First-principles data

Task: estimate the a thermal average over PBEsol's bands (fitted to HSE06's, with spin-orbit coupling) result for zinc-blende magnesium selenide [F-43m].
Answer: conductivity effective mass of holes from the HSE06 band structure 1.351 m_e